Computed values

Compound, Symmetry, Functional, Remark, Magnetic moment per formula unit [μB]
Ce4Te3S4, C2/m, r²SCAN+rVV10, -, 0.00
chalcopyrite TlAgSe₂, -, DFT (r2SCAN), -, 0.00
vanadium palladium carbide (V₄Pd₂C₃), "R3̄m, No. 166", DFT (r2SCAN), -, 0.00
As1 Rh1 Se3, "R3̄, No. 148", rev-vdW-DF2, -, 0.00
Ti₃Nb₃Bi₂ intermetallic, "R32, No. 155", DFT (r2SCAN), -, 1.63
Mn₄CoCu₃Zn₈ intermetallic, "Fmmm, No. 69", DFT (PBEsol), another spin order may be lower, 12.75
radium lead molybdenum oxide (Ra₂PbMoO₆), "R3̄, No. 148", DFT (r2SCAN), -, 0.00
potassium mercury chloride (K₂HgCl₄), "Cmmm, No. 65", r²SCAN+rVV10, -, 0.00